First-principles data

## Li2GeO3 (Cmc21)
G₀W₀@r²SCAN (with r²SCAN's spin-orbit coupling added) results
calculated G₀W₀+SOC gap difference E_g(direct) − E_g(fundamental): 0.03 eV